| Formula | Space group | Method | Result |
|---|---|---|---|
| monoclinic Sn3S4Se2 | C2/m | LDA | cell volume 406.3 Å³; number of formula units Z 2 |
| trigonal Ga3Te2 | P-3m1 | r²SCAN+rVV10 | unit cell volume (40 atoms) 1144 Å³; volume per atom 28.59 Å³ |
| orthorhombic ordered Sn0.5Si0.5O2 | C2221 | PBE | unit cell volume 417.7 Å³; number of atoms in the cell 24 |
| trigonal GaGeP | P3m1 | r²SCAN | cell volume 380.5 Å³; number of formula units Z 6 |
| trigonal HgBe5S3Se3 | P3m1 | PBEsol | cell volume V (Z = 1) 205.5 Å³ |
| tetragonal Mg(HF2)2 | P4/nbm | r²SCAN+rVV10 | unit cell volume (14 atoms) 118.9 Å³ |
| monoclinic gallium(III) sulfide | - | HSEsol | volume of the unit cell (20 atoms) 426.4 Å³ |
| cubic TaRu3 | Pm-3m | r²SCAN | volume of the conventional unit cell 58.06 Å³; number of atoms in the cell 4 |
| B1 yttrium antimonide | - | PBE | volume of the unit cell 237.9 Å³; number of formula units Z 4 |
| VTe4 | P4/mcc | r²SCAN+rVV10 | volume of the conventional unit cell (Z = 2) 295.0 Å³; volume per atom 29.50 Å³ |
| trigonal TaNb2CN2 | P3m1 | PBEsol | unit cell volume (Z = 1) 65.03 Å³ |
| rhombohedral ScAuS2 | R-3m | r²SCAN | unit-cell volume (hexagonal axes) 273.6 Å³; number of formula units Z 3 |
| cubic Pu4BiN3 | Pm-3m | PET-OMat-S (machine-learned potential) | unit cell volume 163.0 Å³; number of atoms in the cell 8 |
| hexagonal CaCuAs | P-6m2 | r²SCAN | unit cell volume 60.42 Å³; number of formula units Z 1 |
| hexagonal Nb4AlC2P | P-6m2 | r²SCAN+SOC | unit-cell volume (Z = 1) 113.3 Å³ |
| rhombohedral Hf3Ge3N8 | R-3m | PBEsol | unit-cell volume (hexagonal axes) 488.3 Å³; number of formula units Z 3 |